Computed values

Lu₂IrPt (Fm3̄m) / DFT (r2SCAN) / phonon-limited resistivity at 300 K along the best direction in r2SCAN: 6.22 μΩ cm / ratio of the highest to the lowest resistivity by direction in r2SCAN: 1 / phonon-limited resistivity at 77 K by Ziman's formula in r2SCAN: 1.38 μΩ cm / rise of the phonon-limited resistivity with temperature at 300 K in r2SCAN: 0.341 % per K / Drude lifetime of the electrons at 300 K in r2SCAN: 17.8 fs / plasma energy in r2SCAN: 6.65 eV
Sc2Mg2HgCd3 (R3m) / DFT (r2SCAN) / phonon-limited resistivity at 300 K along the best direction in r2SCAN: 11.49 μΩ cm / ratio of the highest to the lowest resistivity by direction in r2SCAN: 1.06 / phonon-limited resistivity at 77 K by Ziman's formula in r2SCAN: 2.20 μΩ cm / rise of the phonon-limited resistivity with temperature at 300 K in r2SCAN: 0.352 % per K / Drude lifetime of the electrons at 300 K in r2SCAN: 16.8 fs / plasma energy in r2SCAN: 4.99 eV
Sr3Cu4 (R-3m) / DFT (r2SCAN) / phonon-limited resistivity at 300 K along the best direction in r2SCAN: 10.23 μΩ cm / ratio of the highest to the lowest resistivity by direction in r2SCAN: 1.42 / phonon-limited resistivity at 77 K by Ziman's formula in r2SCAN: 2.20 μΩ cm / rise of the phonon-limited resistivity with temperature at 300 K in r2SCAN: 0.348 % per K / Drude lifetime of the electrons at 300 K in r2SCAN: 22.8 fs / plasma energy in r2SCAN: 4.35 eV
ZrZnGaAl (Pmmm) / DFT (r2SCAN) / phonon-limited resistivity at 300 K along the best direction in r2SCAN: 6.69 μΩ cm / ratio of the highest to the lowest resistivity by direction in r2SCAN: 1.14 / phonon-limited resistivity at 77 K by Ziman's formula in r2SCAN: 0.88 μΩ cm / rise of the phonon-limited resistivity with temperature at 300 K in r2SCAN: 0.38 % per K / Drude lifetime of the electrons at 300 K in r2SCAN: 20.8 fs / plasma energy in r2SCAN: 5.74 eV
Sc2TcCu (P4/mmm) / DFT (r2SCAN) / phonon-limited resistivity at 300 K along the best direction in r2SCAN: 10.86 μΩ cm
antiperovskite La₃AlN / DFT (r2SCAN) / phonon-limited resistivity at 300 K along the best direction in r2SCAN: 40.87 μΩ cm / ratio of the highest to the lowest resistivity by direction in r2SCAN: 1 / phonon-limited resistivity at 77 K by Ziman's formula in r2SCAN: 7.16 μΩ cm / rise of the phonon-limited resistivity with temperature at 300 K in r2SCAN: 0.362 % per K / Drude lifetime of the electrons at 300 K in r2SCAN: 11.2 fs / plasma energy in r2SCAN: 3.27 eV
RaNbO₃ (Pm3̄m) / DFT (r2SCAN) / phonon-limited resistivity at 300 K along the best direction in r2SCAN: 11.86 μΩ cm / ratio of the highest to the lowest resistivity by direction in r2SCAN: 1 / phonon-limited resistivity at 77 K by Ziman's formula in r2SCAN: 0.59 μΩ cm / rise of the phonon-limited resistivity with temperature at 300 K in r2SCAN: 0.49 % per K / Drude lifetime of the electrons at 300 K in r2SCAN: 19.9 fs / plasma energy in r2SCAN: 4.55 eV
B2 osmium monosilicide / DFT (r2SCAN) / phonon-limited resistivity at 300 K along the best direction in r2SCAN: 4.63 μΩ cm / ratio of the highest to the lowest resistivity by direction in r2SCAN: 1 / phonon-limited resistivity at 77 K by Ziman's formula: 0.75 μΩ cm / rise of the phonon-limited resistivity with temperature at 300 K in r2SCAN: 0.37 % per K / Drude lifetime of the electrons at 300 K in r2SCAN: 27.3 fs / plasma energy in r2SCAN: 6.22 eV